DFT results

| Compound | Space group | Method | DOS at E_F with SOC [per eV per atom] |
|---|---|---|---|
| CaAg2Au | P21/c | DFT (r2SCAN) | 0.32 |
| La5Pb3Se | P63/mcm | DFT (r2SCAN) | 0.48 |